Zr₃Al [Pm-3n]
functional: DFT-r2SCAN
site-resolved magnetic moment (Zr): 0.06 μ_B

orthorhombic Bi₂SiO₅ [Cmc2₁], O self-interstitial, at the chemical potential limit most favorable to the defect
functional: r2SCAN with HSE06 band edges
remark: further charges may be stable
defect formation energy at the valence band maximum (q = +2): 1.33 eV
defect formation energy at the valence band maximum (q = 0): 2.65 eV
defect formation energy at the valence band maximum (q = -1): 4.26 eV
defect formation energy at the valence band maximum (q = -2): 5.96 eV

Y₃Au₂Zn₂Si₄ [Immm]
functional: DFT-r2SCAN
formation energy per atom: -0.7 eV per atom

SrLaAu₂P₂ [P-3m1]
functional: PET-OMAD-S (machine-learned potential)
C44: 37.74 GPa
Voigt-Reuss-Hill Poisson ratio ν_VRH: 0.274
isotropic aggregate V_P: 3.970 km/s
isotropic aggregate V_S: 2.215 km/s
θ_D from the mean sound velocity: 261.2 K